Simulation summary

Zr2PtGe, (010) film, about 8 Å thick (on the ordered crystal's own axes), with Au for the outermost Pt / HSE / calculated bandgap energy 0.00 eV
Cs2RbTlO3 (C2/m) / HSE / calculated bandgap energy 3.02 eV
Mg₄Nb₂O₉ (P3, no. 143) / HSE / calculated bandgap energy 3.83 eV
LiSrC₃O₃N₃ (C2/c, no. 15) / HSE / calculated bandgap energy 5.69 eV
Y₆ZnBi₂ (P6̄2m, no. 189) / r2SCAN+rVV10 / calculated bandgap energy 0.00 eV
GdI₃ (C2/m, no. 12) / HSE / calculated bandgap energy 3.50 eV
Y₂ZnNiB₂N₂ (P4̄m2, no. 115) / HISS / calculated bandgap energy 0.00 eV
CsAlSeS (Ama2, no. 40), +1% uniaxial strain along [001] / r²SCAN / calculated bandgap energy 3.51 eV
Sc₂SbBi (P6₃/mmc, no. 194), +1.5% biaxial strain in the (0001) plane / BEEF-vdW / calculated bandgap energy 0.00 eV
CsNaSb₂ (Pnma, no. 62) / r2SCAN+rVV10 / calculated bandgap energy 0.00 eV
Cs5U2S4ICl8 (Immm) / HSE / calculated bandgap energy 2.89 eV
Na₃WO₄Cl (P4/nmm, no. 129) / HSE06, corrected for spin-orbit coupling / calculated bandgap energy 6.26 eV
Sc3AlO6 (R-3) / HSE / calculated bandgap energy 6.29 eV
Cu₂Ti₃Sb(PO₄)₆ (R3, no. 146) / r2SCAN+U / calculated bandgap energy 0.47 eV
RbLi₃Np₂S₆ (C2/m, no. 12) / HSE / calculated bandgap energy 2.07 eV
LiAg₃Mn₂O₆ (C2/m, no. 12) / HSE / calculated bandgap energy 2.03 eV
Ca2IrH5 (I4mm) / r²SCAN / calculated bandgap energy 1.04 eV
CeRhSb (Pnma, no. 62) / HSE / calculated bandgap energy 0.00 eV
CoPd₂PtSe₆ (R3̄, no. 148) / HISS / calculated bandgap energy 0.00 eV
RuCoAg₂Al₆ (P3m1, no. 156), -3.6% biaxial strain in the (10-10) plane, other dimensions held / HSE / calculated bandgap energy 0.00 eV
Sc₆Se₂S (P2₁/c, no. 14) / HSE / calculated bandgap energy 0.00 eV
CaCoMnGe₂ (I4̄m2, no. 119) / LAK / calculated bandgap energy 0.00 eV
Mg₂CuInS₄ (I4̄2m, no. 121), (1 0 0) face, 11.2 Å film / HSEsol / calculated bandgap energy 2.31 eV
Ge₇SiC₄ (P3m1, no. 156) / r²SCAN / calculated bandgap energy 0.00 eV